PBEsol predicts that YAlGe in Cmcm, orthorhombic has a calculated energy gap of 0.00 eV. PET-MAD-S 1.6+D3(BJ) (machine-learned potential) gives NaCu3ZrSe2S2 in Cmm2 a ΔH_f of -0.86 eV/atom.